With DFT (r2SCAN), we obtain for SrNiCuSi (R3m) a volume of 18.9 Å³/atom.
With DFT (r2SCAN), we obtain for LaRuAl3 (P63/mmc) an elastic constant C$_{11}$ of 156 GPa, an elastic constant C$_{12}$ of 54.3 GPa, an elastic constant C$_{13}$ of 61.7 GPa, an elastic constant C$_{33}$ of 167 GPa and an elastic constant C$_{44}$ of 73.9 GPa.
Calculations on the point defect Nb$_{Hf}$ in tetragonal ordered Hf$_{0.25}$Zr$_{0.75}$O$_2$ (I$\bar{4}$2m, tetragonal) with hybrid DFT (HSE06) yield a (+/0) thermodynamic transition level above the valence band edge of 3.93 eV, a (+/0) thermodynamic transition level below the conduction band edge of 1.91 eV, a (0/-) thermodynamic transition level above the valence band edge of 4.42 eV and a (0/-) thermodynamic transition level below the conduction band edge of 1.42 eV.
Calculations on monoclinic AgGeSiP$_3$ (010) (Cm, monoclinic) with the study of adsorption in HSE06 (starting from r2SCAN's structures) (remark: at this coverage) yield an E$_{ads}$(H) from HSE06 of -0.26 eV.
With DFT (r2SCAN), we obtain for monoclinic Pd$_3$PtAu (P2$_1$/c, monoclinic) a plasma energy of 4.15 eV, an rms Fermi velocity ⟨v_F²⟩^(1/2) of 3.03 ×10⁵ m/s, a product of resistivity and mean free path of 11.8 ×10⁻¹⁶ Ω m², an ω$_p$,min of 3.91 eV, a highest plasma frequency ω$_p$ in any direction of 4.43 eV and a product of resistivity and electron mean free path along the most favourable axis of 10.2 ×10⁻¹⁶ Ω m².
With DFT (r2SCAN), we obtain for orthorhombic NaCoPu$_2$N$_4$ (Cmcm, orthorhombic) a hull distance of 87 meV per atom, an energy of cohesion of 4.76 eV/atom, a calculated density of 8.75 g/cm^3 and an E$_{form}$ (SOC) of -0.879 eV/atom.
With DFT (r2SCAN), we obtain for full-Heusler Co$_2$CrAl an elastic constant C$_{11}$ of 303 GPa, an elastic constant C$_{12}$ of 172 GPa and an elastic constant C$_{44}$ of 170 GPa.
Calculations on Ca3Zn9Al2 (Immm) with DFT (r2SCAN) yield an EFG V$_{zz}$ (Al) of -1.22 ×10²¹ V/m², an Al quadrupolar asymmetry parameter η$_Q$ of 0.67, a magnitude of e²qQ/h at the Al site of 4.34 MHz and a maximum aluminum nuclear quadrupole resonance (NQR) frequency of 1.21 MHz.
With v2-sregTM, we obtain for trigonal SnSi$_4$C (P3m1, trigonal) (-2% biaxial strain in the (0001) plane) a N(E) within ~0.4 eV of E$_F$ of 0.236 states/eV per atom.
With DFT (r2SCAN), we obtain for Yb2ZnS4 (Pnma) an average Bader charge of Yb of 1.89 e, an average Bader charge of Zn of 0.95 e and an average Bader charge of S of -1.18 e.
Calculations on a film of Zr(0001) on BaO(100) with r2SCAN+rVV10 yield a shortest interatomic distance across the interface of 2.03 Å and an interfacial dipole shift of 3.46 eV.
With DFT (r2SCAN), we obtain for monoclinic V$_2$Pd$_3$Pt$_4$ (C2/m, monoclinic) a Bader volume averaged over V sites of 9.4 Å³, a Bader volume averaged over Pd sites of 14.7 Å³ and a Bader volume averaged over Pt sites of 17.2 Å³.
Calculations on holes in the valence band of monoclinic Mg$_3$PtO$_2$(BO$_3$)$_2$ (C2/m, monoclinic) with r2SCAN + spin-orbit coupling yield a maximum power factor per unit relaxation time (PF/τ) at 300 K of 10 ×10¹⁰ W/(m K² s), a maximum power factor per unit relaxation time (PF/τ) at 600 K of 19 ×10¹⁰ W/(m K² s) and a maximum power factor per unit relaxation time (PF/τ) at 900 K of 22 ×10¹⁰ W/(m K² s).
Calculations on tetragonal ordered InAs$_{0.25}$P$_{0.25}$Sb$_{0.5}$ (I$\bar{4}$, tetragonal) (+2% uniaxial strain along [001]) with DFT (r2SCAN) yield a theoretical lowest direct band-gap energy E$_{dir}$ of 0.182 eV.
With r2SCAN+rVV10, we obtain for monoclinic K$_5$Hg$_2$Te$_5$ (111) (C2/m, monoclinic) (remark: perhaps lowered by a distortion) a γ$_{surf}$ of 0.22 J/m^2.
With HSE06 with r2SCAN's spin-orbit shift, we obtain for HfS2 on MoTeS a theoretical band gap of the bottom layer of 1.49 eV and a theoretical band gap of the top layer of 2.01 eV.
Calculations on orthorhombic strontium orthogermanate (Fddd, orthorhombic) with r2SCAN+D3(BJ)-ATM yield a theoretical bandgap of 4.21 eV.
Calculations on orthorhombic AgB$_3$O$_5$ (010) (Pna2$_1$, orthorhombic) (terminated by BO over O) with DFT (r2SCAN) yield an E − E$_{VBM}$ of occupied surface states of 0.27 eV and a tensile surface stress τ averaged over in-plane directions of 0.1 N/m.
Calculations on SrPtWO6 (P312) with DFT (r2SCAN) yield a maximum squared thickness-shear coupling factor of 1.2 %, a largest effective e$_{31}$ of a substrate-clamped film of 0.41 C/m² and a maximum energy harvesting figure of merit of 1.3 GPa.
Calculations on the (001) surface of SrGe2F6 (C2/m) (ending in Ge over F, from the bulk band edges) with r2SCAN+rVV10 yield an E$_{vac}$ − E$_{CBM}$ of 2.36 eV.
With r2SCAN+rVV10, we obtain for monoclinic C$_{16}$H$_{19}$NO$_2$ (P2$_1$, monoclinic) a NN C–H separation of 1.08 Å, a NN C–O separation of 1.22 Å, a minimum C–C interatomic distance of 1.34 Å and a NN C–N separation of 1.46 Å.
With r2SCAN+rVV10 with HSE06 band edges, we obtain for the point defect O$_{Bi}$ in tetragonal SrCa$_2$BiN (P4/mmm, tetragonal) (in the growth that favours it most) a formation energy E$_f$ of the defect with charge +1 for a Fermi level at the top of the valence band of 1.83 eV, a formation energy E$_f$ of the defect with charge 0 for a Fermi level at the top of the valence band of 2.16 eV and a formation energy E$_f$ of the defect with charge -1 for a Fermi level at the top of the valence band of 3.10 eV.
Calculations on cubic TaMnNi$_4$ (F$\bar{4}$3m, cubic) with DFT (r2SCAN) yield a magnetic polarization J of 0.73 T and a Fermi-level spin polarization of -9 %.
Calculations on Hf3Fe2Ni (P4/mmm) (+3% uniaxial strain along [100]) with DFT (r2SCAN) (remark: without LO-TO splitting) yield a top zone-centre optical mode of 233 cm-1.